Computed values

Zr2WC3 (C2/m) was studied in r2SCAN meta-GGA, where its atomic volume equals 11.9 Å^3/atom.